[r²SCAN] UIrB3 (space group P63/mmc): E_hull = 9 meV per atom, cohesive energy = 6.82 eV per atom, total density of states (TDOS) at EF = 0.54 per eV per atom, γ_band = 6.35 mJ/(mol K²), density = 13.39 g/cm3, formation energy E_f calculated with spin–orbit coupling (SOC) = -0.611 eV per atom
[r2SCAN+U] Rb2NaVOF5 (space group I4mm): 50 K vibrational entropy = 27 J/(mol K), 100 K vibrational entropy = 90 J/(mol K), 200 K vibrational entropy = 200 J/(mol K), 298 K vibrational entropy = 281 J/(mol K), 600 K vibrational entropy = 442 J/(mol K), 1000 K vibrational entropy = 566 J/(mol K)
[PBEsol+DMFT] tetragonal RuRhCo(110) slab (space group I4mm, tetragonal), 9.3 Å thick film: γ = 19.713 mJ/(mol K²)
[r2SCAN+U] Cu2NiO3 (space group Pmmn): heat capacity Cv at 50 K = 16.8 J/(mol K), heat capacity Cv at 100 K = 51.0 J/(mol K), heat capacity Cv at 200 K = 99.0 J/(mol K), heat capacity Cv at 298 K = 121.2 J/(mol K), heat capacity Cv at 600 K = 141.6 J/(mol K), heat capacity Cv at 1000 K = 146.4 J/(mol K)
[r²SCAN] monoclinic Ti2FeSi2 (space group C2/m, monoclinic): E_hull = 60 meV per atom, cohesive energy = 5.32 eV per atom, total density of states (TDOS) at EF = 0.42 per eV per atom, γ_band = 5.00 mJ/(mol K²), density = 4.94 g/cm3
[r²SCAN] cubic Pu3PbH (space group Pm-3m, cubic): E_hull = 0.0 meV per atom, cohesive energy = 3.52 eV per atom, total density of states (TDOS) at EF = 2.42 per eV per atom, γ_band = 28.50 mJ/(mol K²), density = 13.44 g/cm3, formation energy E_f calculated with spin–orbit coupling (SOC) = -0.498 eV per atom
[r²SCAN] monoclinic Ca8Cu2In (space group C2/m, monoclinic): E_hull = 83 meV per atom, cohesive energy = 2.54 eV per atom, total density of states (TDOS) at EF = 0.60 per eV per atom, γ_band = 15.6 mJ/(mol K²), density = 2.66 g/cm3
[r²SCAN] orthorhombic FeNiPd14 (space group Amm2, orthorhombic): E_hull = 34 meV per atom, cohesive energy = 4.20 eV per atom, total density of states (TDOS) at EF = 0.97 per eV per atom, γ_band = 36.6 mJ/(mol K²), density = 11.37 g/cm3
[r²SCAN] rhombohedral SrCaTe2 (space group R-3m, rhombohedral): 298.15 K entropy = 172.00 J/(mol K)
[r2SCAN, harmonic, at constant volume] cubic Tb2FeGa6 (space group Fm-3m, cubic): r²SCAN-calculated harmonic lattice heat capacity Cv at 298 K = 214.2 J/(mol K)
[r2SCAN+rVV10] monoclinic Sn4AsSe6 (space group Cc, monoclinic): E_hull = 151 meV per atom, cohesive energy = 3.28 eV per atom, total density of states (TDOS) at EF = 0.40 per eV per atom, γ_band = 10.3 mJ/(mol K²), density = 5.47 g/cm3, formation energy E_f calculated with spin–orbit coupling (SOC) = -0.259 eV per atom
[r2SCAN+rVV10] glassy GaGe3Se6 (remark: a learned potential made the glass): lattice vibrational entropy at 300 K = 4.74 k_B per atom, zero-point energy per atom = 27.6 meV per atom
[r²SCAN] LaRuSn3 (space group Pm-3n): E_hull = 0.0 meV per atom, cohesive energy = 4.57 eV per atom, total density of states (TDOS) at EF = 0.54 per eV per atom, γ_band = 6.35 mJ/(mol K²), density = 8.36 g/cm3, formation energy E_f calculated with spin–orbit coupling (SOC) = -0.564 eV per atom
[PBEsol+DMFT] orthorhombic SrFeN2 (space group Cmce, orthorhombic), +1.5% (100) biaxial strain: γ = 12.528 mJ/(mol K²)
[PBEsol+DMFT] orthorhombic VSnS3Se (space group Ima2, orthorhombic): γ = 23.940 mJ/(mol K²)
[r²SCAN] cubic Ni6PtSb (space group Fm-3m, cubic): E_hull = 44 meV per atom, cohesive energy = 4.60 eV per atom, total density of states (TDOS) at EF = 0.80 per eV per atom, γ_band = 14.96 mJ/(mol K²), density = 11.31 g/cm3, formation energy E_f calculated with spin–orbit coupling (SOC) = -0.075 eV per atom
[r2SCAN+U] monoclinic Na4FeO3 (space group Cc, monoclinic): 50 K vibrational entropy = 13.6 J/(mol K), 100 K vibrational entropy = 53.6 J/(mol K), 200 K vibrational entropy = 136.0 J/(mol K), 298 K vibrational entropy = 200.0 J/(mol K), 600 K vibrational entropy = 328.0 J/(mol K), 1000 K vibrational entropy = 427.2 J/(mol K)
[r²SCAN] olivine LiScGeO4: heat capacity Cv at 50 K = 14.7 J/(mol K), heat capacity Cv at 100 K = 49.0 J/(mol K), heat capacity Cv at 200 K = 101.5 J/(mol K), heat capacity Cv at 298 K = 129.5 J/(mol K), heat capacity Cv at 600 K = 160.3 J/(mol K), heat capacity Cv at 1000 K = 168.7 J/(mol K)
[r2SCAN+rVV10, harmonic] AgGaTe2 (space group I-42d): upper limit of the r2SCAN phonon spectrum = 217 1/cm, r2SCAN vibrational entropy at 298 K = 178.0 J/(mol K), r2SCAN imaginary soft-mode frequency (most negative value, 0 if none) = 0 1/cm, r2SCAN rms vibrational amplitude of Te per Cartesian direction at 0 K = 0.0416 Å, average vibrational frequency of Te (r2SCAN) = 113 1/cm, Te-sublattice mean force constant at the r2SCAN level = 120 N/m; vs expt.: standard entropy = 186.8 J/(mol K) (298 K, EMF)
[r2SCAN+rVV10] an amorphous solid of 26.0% H, 37.7% N, 36.4% Si by atoms, at 2.3 g/cm³ (remark: a learned potential made the glass): lattice vibrational entropy at 300 K = 1.158 k_B per atom, zero-point energy per atom = 138 meV per atom
[r²SCAN] hexagonal CaAuIn (space group P-62m, hexagonal): E_hull = 10 meV per atom, cohesive energy = 3.39 eV per atom, total density of states (TDOS) at EF = 0.54 per eV per atom, γ_band = 3.78 mJ/(mol K²), density = 8.20 g/cm3, formation energy E_f calculated with spin–orbit coupling (SOC) = -0.771 eV per atom
[r2SCAN+U] monoclinic Sr2MnTaO6 (space group P2_1/c, monoclinic): 50 K vibrational entropy = 16 J/(mol K), 100 K vibrational entropy = 62 J/(mol K), 200 K vibrational entropy = 153 J/(mol K), 298 K vibrational entropy = 227 J/(mol K), 600 K vibrational entropy = 380 J/(mol K), 1000 K vibrational entropy = 503 J/(mol K)
[r²SCAN] orthorhombic Y2GaSi2 (space group Immm, orthorhombic): E_hull = 49 meV per atom, cohesive energy = 4.83 eV per atom, total density of states (TDOS) at EF = 0.45 per eV per atom, γ_band = 5.35 mJ/(mol K²), density = 4.93 g/cm3
[r²SCAN] orthorhombic MgTaPt2 (space group Pmm2, orthorhombic): E_hull = 39 meV per atom, cohesive energy = 6.02 eV per atom, total density of states (TDOS) at EF = 0.55 per eV per atom, γ_band = 5.20 mJ/(mol K²), density = 15.36 g/cm3, formation energy E_f calculated with spin–orbit coupling (SOC) = -0.750 eV per atom